Computed values

Within Boltzmann equation in r²SCAN, with O's mass set to 8, LaZnPO (P4/nmm) (temperature: 300, grain: 20, mass of: O, mass: 8.0) is found to have a share of κ_lat due to interband phonon tunnelling at 300 K (r2SCAN, Boltzmann equation, mass substitution on one element) of 1 %, a four-phonon scattering fraction for heat-carrying modes at 300 K from the Boltzmann transport equation with r2SCAN and an altered atomic mass for one element of 8 %, a phonon mean free path at 50% cumulative lattice thermal conductivity at 300 K (BTE, r2SCAN, one element's mass changed) of 26.0 nm and a mean phonon thermal conductivity κ_ph for 20 nm grains at 300 K from the Boltzmann transport equation with r2SCAN force constants and an altered mass for one atomic species of 4.00 W m⁻¹ K⁻¹.